Calculated properties

When LiCu3 (I4/mmm) is calculated with HSE, the volume of the unit cell (8 atoms) is 97.47 Å³.

We ran HISS on ordered Ta0.5Nb0.5Ga (Pm, No. 6) and found that its volume of the unit cell is 64.46 Å³ and its number of atoms in the cell is 4.

We ran r²SCAN on Li5AsS4Br2 (Amm2, No. 38) and found that its volume of the conventional unit cell is 491.0 Å³ and its number of formula units Z is 2.

We ran PBE+D3(BJ) on ScB2As3 (P-3m1, No. 164) and found that its cell volume V (12 atoms) is 188.1 Å³.

We ran r²SCAN on Cu2InAlS2Se2 (C2, No. 5) and found that its volume of the conventional unit cell is 341.3 Å³ and its number of atoms in the cell is 16.

When Ni2PF (R-3m, No. 166) is calculated with GGA-PBEsol, the volume of the unit cell (hexagonal axes, Z = 3) is 129.1 Å³.

We ran GGA-PBEsol on FeCoNi6B4 (Amm2, No. 38) and found that its cell volume V (24 atoms) is 203.7 Å³.

We ran r2SCAN+rVV10 on K2HgO2 (I4/mmm, No. 139) and found that its unit cell volume (Z = 2) is 206.5 Å³.

We ran HSE on In2AlGaTe4 (Cm) and found that its volume of the conventional unit cell is 518.2 Å³ and its number of formula units Z is 2.

We ran rSCAN on GaB5As6 (Pmm2) and found that its unit-cell volume (Z = 1) is 180.3 Å³ and its volume per atom is 15.03 Å³.

We ran r²SCAN on La6CoPb2 (Fm-3m) and found that its cell volume V is 1137 Å³ and its number of atoms in the cell is 36.

When A15 trichromium silicide is calculated with HSE, the unit cell volume (8 atoms) is 116.5 Å³ and the volume per atom is 14.56 Å³.

We ran MACE-MPA-0 (machine-learned potential) on TaAu (Cmme, No. 67) and found that its unit cell volume (8 atoms) is 143.9 Å³ and its volume per atom is 17.99 Å³.

We ran GGA-PBEsol on NbNiB3 (Cmcm, No. 63) and found that its unit cell volume (Z = 4) is 174.0 Å³ and its volume per atom is 8.700 Å³.

When TaSI2 (C2/m, No. 12) is calculated with HSE06+D3, the unit-cell volume is 476.6 Å³ and the number of formula units Z is 4.

When Cs4CdNi3F12 (R-3m) is calculated with r2SCAN+U, the unit cell volume (hexagonal axes, 60 atoms) is 1001 Å³.

When stannite-type CZGeSe is calculated with r²SCAN, the unit cell volume is 349.1 Å³ and the number of formula units Z is 2.

When Ca4Co2O7 (Cmce, No. 64) is calculated with PBE+U, the unit cell volume is 670.8 Å³, the number of atoms in the cell is 52 and the volume per atom is 12.90 Å³.

When CuPt-ordered GaAlAs2 (R3m) is calculated with GGA-PBE, the conventional cell volume (hexagonal axes, 12 atoms) is 283.7 Å³ and the volume per atom is 23.64 Å³.

When RbBiGeS4 (P2_1/c, No. 14) is calculated with r²SCAN, the unit-cell volume (Z = 4) is 789.6 Å³.

When PtNiAl2 (I-4m2, No. 119) is calculated with SevenNet-0 (machine-learned potential), the cell volume V is 108.2 Å³ and the number of atoms in the cell is 8.

When Tc5CoGe2 (Amm2) is calculated with r²SCAN, the unit cell volume (Z = 2) is 222.2 Å³.

When InGa2AlAs4 (P-42m) is calculated with r²SCAN, the cell volume V (8 atoms) is 193.2 Å³ and the volume per atom is 24.15 Å³.

We ran r²SCAN on Ra7BaPt (I4mm, No. 107) and found that its unit cell volume is 1168 Å³, its number of atoms in the cell is 18 and its volume per atom is 64.87 Å³.

When KNaMgO2 (C2/c) is calculated with r²SCAN, the conventional cell volume (Z = 4) is 302.0 Å³.

When LaNiO3 (R-3c, No. 167) is calculated with GGA-PBEsol, the conventional cell volume (hexagonal axes, 30 atoms) is 328.1 Å³ and the volume per atom is 10.94 Å³.

When Li2Cd4PtNi (R-3m, No. 166) is calculated with GGA-PBE, the unit cell volume (hexagonal axes, 24 atoms) is 406.5 Å³ and the volume per atom is 16.94 Å³.

When TiNb2C3 (P-3m1, No. 164) is calculated with r²SCAN, the cell volume V (Z = 1) is 65.40 Å³.

When NaPrRuH6 (F-43m, No. 216) is calculated with SCAN+rVV10, the volume of the unit cell is 363.6 Å³ and the number of formula units Z is 4.

When Sn2Si4C3Ge3 (Cm, No. 8) is calculated with PET-OMat-S (machine-learned potential), the unit cell volume (24 atoms) is 418.1 Å³.

When CaCu2GaGe (I4mm, No. 107) is calculated with DFT-LDA, the cell volume V is 166.0 Å³, the number of formula units Z is 2 and the volume per atom is 16.60 Å³.

When Mg3Te2I2 (P-4m2, No. 115) is calculated with r2SCAN+rVV10, the unit cell volume is 1025 Å³ and the number of atoms in the cell is 28.